First-principles data

According to DFT (PBEsol), the Fe-Ga compound FeGa3 (P4_2/mnm, no. 136) (strained +2.25% in shear between [100] and [001]) has a hole conductivity effective mass (directional harmonic mean) of 1.451 m0, a strain energy E_s of 2.212 meV atom⁻¹ and a shear stress component of 2.022 GPa. According to r2SCAN+rVV10, NiSb2 (010) [Pnnm]/Sr3Sn2O7 (001) [Cmcm] has a d_min (film–substrate) of 2.02 angstrom and an interface dipole barrier of 0.77 eV.